{"formula": "antiperovskite Ca3BiN", "sg": "Pm-3m", "case": "missing nitrogen atom (V_N)", "xc": "r2SCAN with HSE06 band edges", "remark": "further charges may be stable", "zero phonon line (electron capture at charge +2) [eV]": 0.53, "relaxation energy (electron capture at charge +2) [eV]": 0.21, "emission peak if radiative (electron capture at charge +2) [eV]": 0.32, "emission width at 300 K (electron capture at charge +2) [eV]": 0.24}